Computed values

According to r²SCAN, Ba1 In3 Pd2 (Cmcm) has a line resistivity at 8 nm linewidth and 300 K (square cross-section, r2SCAN with any spin-orbit coupling correction) of 62.7 μΩ cm, an electron momentum relaxation time at 300 K (Drude model) of 9.0 fs, a r2SCAN Ziman electron-phonon resistivity at 77 K, SOC-corrected where applicable of 8.98 μΩ cm, a r2SCAN plasma frequency of 3.59 eV, a (1/ρ)(dρ/dT) of the phonon-limited resistivity at 300 K in r2SCAN with any SOC correction of 0.343 % per K and a resistivity along the most resistive direction divided by that along the least resistive (r²SCAN, any spin-orbit correction included) of 1.24.